## cubic IrPS (P213)
r2SCAN results
vibrational free energy F_vib at T = 50 K: 57 meV/atom
vibrational free energy F_vib at T = 100 K: 56 meV/atom
vibrational free energy F_vib at T = 200 K: 47 meV/atom
vibrational free energy F_vib at T = 298 K: 30 meV/atom
vibrational free energy F_vib at T = 600 K: -60 meV/atom
vibrational free energy F_vib at T = 1000 K: -236 meV/atom

## trigonal La6MnSn2S14 (P3), 600 K
r2SCAN results
median phonon mean free path for heat conduction: 22 nm
median speed of heat-carrying phonons: 2.5 km s⁻¹
τ_median of heat-conducting phonons: 6.7 ps

## Ag3Te2 (Ibam)
HSE06 results
calculated band-gap energy (incl. SOC): 0.00 eV

## monoclinic K2ZrGe2O7 (C2/c), Zr_K
r2SCAN with HSE06 band edges results
photoluminescence linewidth at 300 K for recombination of a valence-band hole with the defect in charge state -3: 0.67 eV

## monoclinic Fr3NpF6 (C2/m)
r2SCAN+U results
net magnetic moment μ: 0.40 μB per atom

## orthorhombic La3GaO6 (Cmc21)
r2SCAN results
ΔEf: -3.34 eV atom⁻¹

## orthorhombic PbSnS3 (Pnma)
HSE06 results
calculated minimum direct band gap: 1.65 eV
calculated band-gap energy (incl. SOC): 1.56 eV
calculated lowest direct energy gap with spin–orbit effects: 1.61 eV
experiment: band gap 1.05 eV (orthorhombic)

## monoclinic RbCe(SO4)2·H2O (P21/c)
r2SCAN+U shifted to the HSE06 gap results
refractive index n (λ → ∞): 1.56
optical permittivity ε_opt: 2.44
n at 589 nm: 1.57
long-wavelength Δn: 0.030
birefringence Δn at 589 nm: 0.031
V-number: 90

## trigonal Bi2Sn2Se5 (P-3m1)
HSE06 + spin-orbit coupling results
intrinsic Seebeck coefficient along the a axis at 600 K: 50 μV/K
Seebeck coefficient along c at zero doping and T = 300 K: 264 μV/K
Seebeck coefficient along c at zero doping and T = 600 K: 286 μV/K
Seebeck coefficient along c at zero doping and T = 900 K: 283 μV/K

## rhombohedral B7P4Sb3 (R3m)
optB88-vdW results
electron effective mass: 0.37 m₀

## triclinic MgMnV(PO4)2F2 (P-1), 600 K
r2SCAN+U results
lattice thermal conductivity along the a axis: 2.6 W/m-K
b-axis lattice thermal conductivity: 3.9 W/m-K
lattice thermal conductivity κl in the c direction: 3.1 W/m-K

## monoclinic Mg3In7 (C2/m)
r2SCAN results
ρλ along the worst axis: 11.8 ×10⁻¹⁶ Ω m²

## amorphous Hf–Zr–O (21.3 at.% Hf, 12 at.% Zr and 66.7 at.% O)
r2SCAN+rVV10 results
remark: a learned potential made the glass
harmonic cV at 500 K: 0.374 kJ/(kg K)
harmonic cV at 600 K: 0.386 kJ/(kg K)

## tetragonal BaSr2MgSb2O (I4mm)
HSE06 results
electron effective mass: 0.14 m₀

## hexagonal NaICl2 (P63/mmc), (10-10) surface, film 11.4 angstroms in thickness
LDA results
remark: doubtful: it includes the strain energy of another functional's geometry
γ_surf: 0.12 J m⁻²

## triclinic Bi3In4S10 (P-1), Se_S, 2i Wyckoff site with reduced coordinates (0.37, 0.52, 0.9)
r2SCAN with HSE06 band edges results
photoluminescence linewidth at 300 K for recombination of a valence-band hole with the defect in charge state +1: 0.35 eV